First-principles data

According to PET-MAD-S 1.6 (machine-learned potential), FeAs2 in Pnnm has a conventional cell volume (6 atoms) of 89.93 Å³.